AM05 gives the (110) tetragonal VCo3Ga2 surface in P4/mmm, #123 (7.6-Å-thick slab) a density of states N(E) averaged over approximately EF ± 0.2 eV of 1.035 states/eV per atom.